{"compound": "BaGeOSTe", "space_group": "P2₁2₁2₁, no. 19", "method": "HSE06+D3", "volume of the conventional unit cell [Å³]": 504.8, "number of atoms in the cell": 20}
{"compound": "CsSrH3", "space_group": "Pm-3m", "method": "r2SCAN+rVV10", "volume of the conventional unit cell [Å³]": 112.7, "number of atoms in the cell": 5}
{"compound": "Br₃CuZn", "space_group": "C2/m, no. 12", "method": "r2SCAN+rVV10", "volume of the conventional unit cell [Å³]": 527.2, "number of formula units Z": 4}
{"compound": "Ru (ruthenium metal)", "space_group": "Fm3̄m, no. 225", "method": "MS2", "volume of the conventional unit cell [Å³]": 53.66, "number of atoms in the cell": 4}
{"compound": "In₂P₂Sr", "space_group": "R3̄m, no. 166", "method": "DFT-PBEsol", "volume of the conventional unit cell (hexagonal axes, Z = 3) [Å³]": 385.9, "volume per atom [Å³]": 25.73}
{"compound": "CaS₄Ti₂", "space_group": "P2/m, no. 10", "method": "DFT-PBEsol", "volume of the conventional unit cell (7 atoms) [Å³]": 134.4, "volume per atom [Å³]": 19.19}
{"compound": "MoRh₂Ru₄W", "space_group": "Amm2, no. 38", "method": "PET-OMAD-S (machine-learned potential)", "volume of the conventional unit cell [Å³]": 220.6, "number of formula units Z": 2, "volume per atom [Å³]": 13.79}
{"compound": "Th(SO4)(TeO3)", "space_group": "P21/c", "method": "DFT-r2SCAN", "volume of the conventional unit cell (Z = 4) [Å³]": 585.2}
{"compound": "Mo₃NbTi₂", "space_group": "Amm2, no. 38", "method": "DFT-PBEsol", "volume of the conventional unit cell (12 atoms) [Å³]": 188.6, "volume per atom [Å³]": 15.72}
{"compound": "AgO₆SrV₂", "space_group": "Cmmm, no. 65", "method": "PBE+U", "volume of the conventional unit cell [Å³]": 229.0, "number of atoms in the cell": 20}
{"compound": "CoFe2Se4", "space_group": "I-42m", "method": "r2SCAN+rVV10", "volume of the conventional unit cell [Å³]": 315.3, "number of formula units Z": 2}
{"compound": "NbSe₅Ta", "space_group": "I4mm, no. 107", "method": "DFT-PBE", "volume of the conventional unit cell (Z = 2) [Å³]": 564.1}
{"compound": "Bi₇Cu₁₁S₂₃Sb₅", "space_group": "Pm, no. 6", "method": "DFT-r2SCAN", "volume of the conventional unit cell (46 atoms) [Å³]": 1027}
{"compound": "CdCuMg₄O₆", "space_group": "P2/m, no. 10", "method": "DFT (LDA)", "volume of the conventional unit cell (12 atoms) [Å³]": 117.0}
{"compound": "O₆TaVZr", "space_group": "P4₂nm, no. 102", "method": "DFT-PBEsol", "volume of the conventional unit cell [Å³]": 206.7, "number of formula units Z": 2}
{"compound": "Nb3Ir", "space_group": "Pm-3n", "method": "rev-vdW-DF2", "volume of the conventional unit cell (Z = 2) [Å³]": 135.8, "volume per atom [Å³]": 16.98}